Computed values

Formula; Space group; Method; Powder d_eff [pm/V]; Largest second-harmonic generation d coefficient for all-parallel polarisations [pm/V]; Real part of the refractive index; Miller's delta [pm/V]
cubic Sr4Al6O12Te; #217; DFT (r2SCAN); 0.95; 1.29; 1.708; 0.134